Calculated properties

compound, space group, method, intrinsic spin Hall conductivity calculated with r²SCAN [ħ/e S/cm], r2SCAN spin Hall conductivity with spin polarization parallel to the spin current [ħ/e S/cm]
Pd1 Si1 Ta1, "Pnma, orthorhombic", "r2SCAN, intrinsic part, bands filled at 300 K", -328, 135